Calculated properties

Task: estimate the DFT-r2SCAN result for tetragonal Sc5CoPd4 (P4/mmm, #123).
Answer: unscreened plasma energy of free electrons 5.45 eV, least unscreened plasma energy over polarisations 4.36 eV, lowest plasmon 11.02 eV, plasmonic quality −ε1/ε2 at 633 nm 0.41, sunlight absorbed by an opaque piece 40 % and daylight through a 10 nm film 50 %